Calculated properties

Q: What does DFT-r2SCAN give for Sr6Ag16N (space group No. 229)?
A: The 400–700 nm absorption cross section per volume of a sphere in water in the small-particle limit is 37 μm²/μm³ and the 700–1350 nm absorption cross section per volume of a sphere in water in the small-particle limit is 5.1 μm²/μm³.

Task: estimate the DFT-r2SCAN result for Mg2PdBi2 (space group No. 72).
Answer: 400–700 nm absorption cross section per volume of a sphere in water in the small-particle limit 17 μm²/μm³ and 700–1350 nm absorption cross section per volume of a sphere in water in the small-particle limit 7.2 μm²/μm³

Task: estimate the DFT-r2SCAN result for Ca6Cu2Si7 (space group No. 12).
Answer: 400–700 nm absorption cross section per volume of a sphere in water in the small-particle limit 15 μm²/μm³ and 700–1350 nm absorption cross section per volume of a sphere in water in the small-particle limit 8.1 μm²/μm³

Task: estimate the DFT-r2SCAN result for La2Pt3AuZn4 (space group No. 115).
Answer: 400–700 nm absorption cross section per volume of a sphere in water in the small-particle limit 22 μm²/μm³ and 700–1350 nm absorption cross section per volume of a sphere in water in the small-particle limit 5.2 μm²/μm³

Q: What does DFT-r2SCAN give for NbCuZnGa (space group No. 47)?
A: The 400–700 nm absorption cross section per volume of a sphere in water in the small-particle limit is 12 μm²/μm³ and the 700–1350 nm absorption cross section per volume of a sphere in water in the small-particle limit is 8.0 μm²/μm³.

Task: estimate the DFT-r2SCAN result for ZrNbCu2Sn4 (space group No. 99).
Answer: 400–700 nm absorption cross section per volume of a sphere in water in the small-particle limit 11 μm²/μm³ and 700–1350 nm absorption cross section per volume of a sphere in water in the small-particle limit 3.3 μm²/μm³

Q: What does DFT-r2SCAN give for Y2Au4InAl3 (space group P-4m2)?
A: The 400–700 nm absorption cross section per volume of a sphere in water in the small-particle limit is 22 μm²/μm³ and the 700–1350 nm absorption cross section per volume of a sphere in water in the small-particle limit is 5.9 μm²/μm³.

Q: What does DFT-r2SCAN give for Ti2Ni4Cu3 (space group P-3m1)?
A: The 400–700 nm absorption cross section per volume of a sphere in water in the small-particle limit is 11 μm²/μm³ and the 700–1350 nm absorption cross section per volume of a sphere in water in the small-particle limit is 4.8 μm²/μm³.

Task: estimate the DFT-r2SCAN result for Ba2Zn17 (space group No. 166).
Answer: 400–700 nm absorption cross section per volume of a sphere in water in the small-particle limit 9.1 μm²/μm³ and 700–1350 nm absorption cross section per volume of a sphere in water in the small-particle limit 3.1 μm²/μm³

Task: estimate the DFT-r2SCAN result for La2PdGa7 (space group P-4m2).
Answer: 400–700 nm absorption cross section per volume of a sphere in water in the small-particle limit 13 μm²/μm³ and 700–1350 nm absorption cross section per volume of a sphere in water in the small-particle limit 3.8 μm²/μm³

Q: What does DFT-r2SCAN give for Hf2AuSb3 (space group P-4m2)?
A: The 400–700 nm absorption cross section per volume of a sphere in water in the small-particle limit is 13 μm²/μm³ and the 700–1350 nm absorption cross section per volume of a sphere in water in the small-particle limit is 6.0 μm²/μm³.

Task: estimate the DFT-r2SCAN result for Ba2Mg2Al15 (space group No. 166).
Answer: 400–700 nm absorption cross section per volume of a sphere in water in the small-particle limit 7.7 μm²/μm³ and 700–1350 nm absorption cross section per volume of a sphere in water in the small-particle limit 2.2 μm²/μm³

Q: What does DFT-r2SCAN give for Ir9In5B4 (space group No. 189)?
A: The 400–700 nm absorption cross section per volume of a sphere in water in the small-particle limit is 16 μm²/μm³ and the 700–1350 nm absorption cross section per volume of a sphere in water in the small-particle limit is 4.7 μm²/μm³.

Q: What does DFT-r2SCAN give for CaScZn10 (space group No. 47)?
A: The 400–700 nm absorption cross section per volume of a sphere in water in the small-particle limit is 11 μm²/μm³ and the 700–1350 nm absorption cross section per volume of a sphere in water in the small-particle limit is 6.6 μm²/μm³.

Task: estimate the DFT-r2SCAN result for TiAgB (space group No. 166).
Answer: 400–700 nm absorption cross section per volume of a sphere in water in the small-particle limit 20 μm²/μm³ and 700–1350 nm absorption cross section per volume of a sphere in water in the small-particle limit 3.7 μm²/μm³

Q: What does DFT-r2SCAN give for Y2MgAu3Ga4 (space group No. 115)?
A: The 400–700 nm absorption cross section per volume of a sphere in water in the small-particle limit is 18 μm²/μm³ and the 700–1350 nm absorption cross section per volume of a sphere in water in the small-particle limit is 7.1 μm²/μm³.

Task: estimate the DFT-r2SCAN result for IrAu8 (space group I4/mmm).
Answer: 400–700 nm absorption cross section per volume of a sphere in water in the small-particle limit 19 μm²/μm³ and 700–1350 nm absorption cross section per volume of a sphere in water in the small-particle limit 3.5 μm²/μm³

Task: estimate the DFT-r2SCAN result for SrPtAl (space group No. 129).
Answer: 400–700 nm absorption cross section per volume of a sphere in water in the small-particle limit 33 μm²/μm³ and 700–1350 nm absorption cross section per volume of a sphere in water in the small-particle limit 4.4 μm²/μm³

Task: estimate the DFT-r2SCAN result for Sc2PTe (space group R-3m).
Answer: 400–700 nm absorption cross section per volume of a sphere in water in the small-particle limit 12 μm²/μm³ and 700–1350 nm absorption cross section per volume of a sphere in water in the small-particle limit 9.5 μm²/μm³

Task: estimate the DFT-r2SCAN result for Ba2AgZn3 (space group No. 8).
Answer: 400–700 nm absorption cross section per volume of a sphere in water in the small-particle limit 22 μm²/μm³ and 700–1350 nm absorption cross section per volume of a sphere in water in the small-particle limit 6.4 μm²/μm³

Task: estimate the DFT-r2SCAN result for HfTa5C5 (space group No. 12).
Answer: 400–700 nm absorption cross section per volume of a sphere in water in the small-particle limit 14 μm²/μm³ and 700–1350 nm absorption cross section per volume of a sphere in water in the small-particle limit 5.9 μm²/μm³

Q: What does DFT-r2SCAN give for AgAl3 (space group No. 166)?
A: The 400–700 nm absorption cross section per volume of a sphere in water in the small-particle limit is 5.6 μm²/μm³ and the 700–1350 nm absorption cross section per volume of a sphere in water in the small-particle limit is 1.6 μm²/μm³.

Task: estimate the DFT-r2SCAN result for ScIr5Ga4 (space group No. 123).
Answer: 400–700 nm absorption cross section per volume of a sphere in water in the small-particle limit 15 μm²/μm³ and 700–1350 nm absorption cross section per volume of a sphere in water in the small-particle limit 7.2 μm²/μm³

Task: estimate the DFT-r2SCAN result for BaGa2Sn6 (space group P4/mmm).
Answer: 400–700 nm absorption cross section per volume of a sphere in water in the small-particle limit 7.1 μm²/μm³ and 700–1350 nm absorption cross section per volume of a sphere in water in the small-particle limit 2.3 μm²/μm³

Task: estimate the DFT-r2SCAN result for HfFePt2 (space group I4/mmm).
Answer: 400–700 nm absorption cross section per volume of a sphere in water in the small-particle limit 11 μm²/μm³ and 700–1350 nm absorption cross section per volume of a sphere in water in the small-particle limit 4.8 μm²/μm³

Task: estimate the r2SCAN+rVV10 result for BaCa3Pd (space group I4mm).
Answer: 400–700 nm absorption cross section per volume of a sphere in water in the small-particle limit 51 μm²/μm³ and 700–1350 nm absorption cross section per volume of a sphere in water in the small-particle limit 7.5 μm²/μm³

Task: estimate the DFT-r2SCAN result for Y2MgSn (space group No. 123).
Answer: 400–700 nm absorption cross section per volume of a sphere in water in the small-particle limit 16 μm²/μm³ and 700–1350 nm absorption cross section per volume of a sphere in water in the small-particle limit 6.9 μm²/μm³

Task: estimate the DFT-r2SCAN result for CaAuIn4 (space group No. 63).
Answer: 400–700 nm absorption cross section per volume of a sphere in water in the small-particle limit 11 μm²/μm³ and 700–1350 nm absorption cross section per volume of a sphere in water in the small-particle limit 3.2 μm²/μm³

Task: estimate the DFT-r2SCAN result for SrZn2AlSn (space group No. 107).
Answer: 400–700 nm absorption cross section per volume of a sphere in water in the small-particle limit 11 μm²/μm³ and 700–1350 nm absorption cross section per volume of a sphere in water in the small-particle limit 6.4 μm²/μm³

Q: What does r2SCAN+U give for BaAc2Mn2O7 (space group No. 139)?
A: The 400–700 nm absorption cross section per volume of a sphere in water in the small-particle limit is 10 μm²/μm³ and the 700–1350 nm absorption cross section per volume of a sphere in water in the small-particle limit is 15 μm²/μm³.

Q: What does DFT-r2SCAN give for Rh3Al5 (space group Cmmm)?
A: The 400–700 nm absorption cross section per volume of a sphere in water in the small-particle limit is 15 μm²/μm³ and the 700–1350 nm absorption cross section per volume of a sphere in water in the small-particle limit is 7.6 μm²/μm³.

Q: What does DFT-r2SCAN give for YMg5Ni2 (space group No. 71)?
A: The 400–700 nm absorption cross section per volume of a sphere in water in the small-particle limit is 16 μm²/μm³ and the 700–1350 nm absorption cross section per volume of a sphere in water in the small-particle limit is 4.6 μm²/μm³.